Ce5Ga3 (W5Si3 type, I4/mcm, 32 atoms per cell, X-ray diffraction) | experimental | volume of the conventional unit cell 862.1 Å³, or 26.94 Å³ per atom